DFT results

DFT-r2SCAN gives CaY4Pd15 (P4/mmm) a Fermi-level density of states of 0.45 per eV per atom.

HSE06 with r2SCAN's spin-orbit shift predicts that a bilayer with molybdenum ditelluride on top of bismuth tellurochloride (remark: unreliable, as it has next to no gap) has a calculated energy gap of BiTeCl of 1.54 eV and a calculated energy gap of MoTe2 of 1.37 eV.

DFT-PBEsol predicts that Ga2CuPt4Y (P4/mmm, #123) has an elastic modulus C33 of 254.2 GPa, an elastic modulus C44 of 53.52 GPa, a Voigt-Reuss-Hill Poisson ratio ν_VRH of 0.357, a polycrystalline longitudinal sound velocity of 4.215 km/s, a polycrystalline transverse sound velocity of 1.989 km/s and an elastic Debye temperature θ_D of 267.5 K.

r2SCAN+rVV10 with HSE06 band edges gives copper(I) bromide (110) [F-43m] grown on silicon(110) [Fd-3m], coincidence cell 3 (remark: this method missed its lab check) a valence band lineup (CuBr measured from Si) of -0.69 eV and a conduction band lineup (CuBr measured from Si) of 0.38 eV.

GW (G₀W₀@r2SCAN) gives B4N3P (Cm) a calculated band gap of 2.00 eV.

DFT-r2SCAN gives RuNi4Cr (C2/m, #12) a nearest-neighbour Ni–Ru distance of 2.49 Å and a nearest-neighbour Cr–Ni distance of 2.50 Å.

DFT-r2SCAN predicts that Ag5Mn3 (P2/m, #10) has a V/N of 16.8 Å3/atom.

DFT-r2SCAN predicts that In2Nb4Ta5 (C2/m, #12) has a reflectivity at 450 nm of 49 %, a reflectivity at 550 nm of 55 %, a reflectivity at 633 nm of 58 % and a reflectivity at 650 nm of 58 %.

DFT-r2SCAN predicts that NH4CaCl3 (Pmc21, #26) has a V_zz(Ca) of 0.61 ×10²¹ V/m², a η_Q(Ca) of 0.13, a size of the Ca NMR quadrupolar coupling C_Q of 0.604 MHz, a highest NQR transition frequency for Ca of 0.129 MHz, a V_zz(N) of -0.22 ×10²¹ V/m² and a η_Q(N) of 0.98.

DFT-r2SCAN gives Y6RhSe3S2 (C2/m) a spectral width of the hyperbolic regime of 0.00 eV and a ⟨ε_2^inter⟩ (800–2500 nm) of 25.

DFT-r2SCAN predicts that CuPdRh (P4/nmm, #129) has an intraband plasma frequency of 5.21 eV, a square root of the mean-square Fermi velocity of 3.57 ×10⁵ m/s, a product of electrical resistivity ρ and carrier mean free path λ of 7.48 ×10⁻¹⁶ Ω m², a lowest plasma frequency ω_p of 4.52 eV, a max. plasma freq. of 5.52 eV and a resistivity–mean free path product along the best axis of 6.52 ×10⁻¹⁶ Ω m².

r2SCAN and r2SCAN+rVV10 predicts that ordered Mg0.5Cd0.5Se (P-4m2, #115) has a total (electronic + ionic) dielectric constant of 8.0.